Calculated properties

Task: estimate the GGA-PBEsol result for monoclinic GaAl2PSb2 in Cm.
Answer: conventional cell volume 309.6 Å³ and number of formula units Z 2

Q: What does PBE+U give for orthorhombic KCdNiF6 in Imma?
A: The conventional cell volume (36 atoms) is 531.7 Å³.